According to r2SCAN meta-GGA, NaO4I (C2/c, no. 15) has a volume of the unit cell (24 atoms) of 330.7 Å³ and a volume per atom of 13.78 Å³. According to DFT (PBEsol), lithium niobate (LiNbO3) (P2_1/c, no. 14) has a volume of the unit cell of 478.1 Å³ and a number of formula units Z of 8. According to WC, CZTS (Cu2ZnSnS4) (P-42m, no. 111) has a volume of the unit cell of 158.6 Å³ and a number of atoms in the cell of 8. According to PET-OMat-S (machine-learned potential), Nb2Si (P63/mmc) has a volume of the unit cell of 98.98 Å³, a number of formula units Z of 2 and a volume per atom of 16.50 Å³. According to r2SCAN meta-GGA, ScTa6Ge (P-1) has a volume of the unit cell (Z = 8) of 1181 Å³. According to DFT (PBEsol), lithium aluminate (LiAlO2) (P3m1, no. 156) has a volume of the unit cell of 39.81 Å³, a number of atoms in the cell of 4 and a volume per atom of 9.953 Å³. According to BEEF-vdW, intermetallic Ce3Al (P6_3/mmc, no. 194) has a volume of the unit cell of 217.9 Å³ and a number of atoms in the cell of 8. According to r2SCAN meta-GGA, AsNO (Cc) has a volume of the unit cell of 179.6 Å³ and a number of atoms in the cell of 12.